Task: estimate the DFT (r2SCAN) result for Rb₂CeW₃O₁₂ [R3̄m, rhombohedral].
Answer: electron density of states mass 22 m_e, effective density of conduction states at 300 K 2.6e+21 per cm³, distance to the next conduction band 0.00 eV, hole mass 2.8 m_e, hole density of states mass 4.2 m_e and effective density of valence states at 300 K 2.1e+20 per cm³